| Compound | Symmetry | System | Theory | Result |
|---|---|---|---|---|
| Al8Au4CaSi | P4mm | - | r²SCAN | interband ε_2 at 0.5 eV 96; interband ε_2 at 0.75 eV 62; interband ε_2 at 1 eV 31; interband ε_2 at 1.25 eV 16; interband ε_2 at 1.5 eV 11; interband ε_2 at 2 eV 5.7 |
| FeCo4Al5 | P4/mmm | (110) surface, 4.0 Å film | PBEsol+DMFT | largest long-lived d-shell local moment in the paramagnetic state 1.747 μB; maximum instantaneous local moment of a d shell 2.250 μB |
| Sc5As4S | I4/m | - | r²SCAN | ω_p 3.50 eV; root mean square (RMS) electron velocity on the Fermi surface 6.77 ×10⁵ m/s; product of electrical resistivity ρ and carrier mean free path λ 27.6 ×10⁻¹⁶ Ω m²; lowest plasma frequency ω_p 3.46 eV; max. plasma freq. 3.58 eV; ρ_0λ along the best axis 26.2 ×10⁻¹⁶ Ω m² |
| rhombohedral NiLaO3 | - | Ni-site Te (Te_Ni), dopant: Te, 7.14% | PBEsol+DMFT | largest long-lived d-shell local moment in the paramagnetic state 1.415 μB; maximum instantaneous local moment of a d shell 1.663 μB |
| Ba16PO15 | Im-3m | - | r2SCAN0 | volume per atom 21.9 Å^3/atom |
| SrRu4P12 | Im-3 | - | r²SCAN | bare intraband plasma frequency ħω_p 1.80 eV; lowest-energy plasmon 19.47 eV; solar energy absorption of an opaque layer 61 %; visible light transmittance of a 10 nm film 44 %; average imaginary part of the interband relative permittivity (800–2500 nm) 15 |
| AgCo | P3m1 | same cell size and shape as CoCu | GGA-PBEsol | orbital magnetic moment of the most magnetic element 0.063 μB |
| Ba3Sn4Bi4 | Immm | - | r2SCAN+rVV10 | ω_p 2.92 eV; root mean square (RMS) electron velocity on the Fermi surface 5.68 ×10⁵ m/s; product of electrical resistivity ρ and carrier mean free path λ 35.0 ×10⁻¹⁶ Ω m²; lowest plasma frequency ω_p 2.27 eV; max. plasma freq. 3.85 eV; ρ_0λ along the best axis 21.9 ×10⁻¹⁶ Ω m² |